Ta4CrFe3 in I4/mmm, I4/mmm order with 42% unlike pairs
functional: r²SCAN
remark: doubtful
configurational energy (P4/mmm ordering taken as zero): 5.708 meV/atom

La2AsN in R-3m, no. 166
functional: HSEsol
remark: doubtful: it includes the strain energy of another functional's geometry
configurational energy (P4/mmm ordering taken as zero): -246.2 meV/atom